Calculated properties

Task: estimate the the study of adsorption in HSE06 (starting from r²SCAN's structures) result for the (0001) facet of takedaite (calcium orthoborate).
Answer: adsorption energy E_ads of CO calculated with the HSE06 hybrid functional -0.17 eV, adsorption energy E_ads of H2O calculated with the HSE06 hybrid functional -0.70 eV and ΔE_ad(CO) − ΔE_ad(H2O) from hybrid DFT (HSE06) 0.54 eV

Q: What does the study of adsorption in HSE06 (starting from r²SCAN's structures) give for the (0001) facet of hexagonal perovskite Ba5Ta4O15?
A: The adsorption energy E_ads of CO calculated with the HSE06 hybrid functional is -0.19 eV.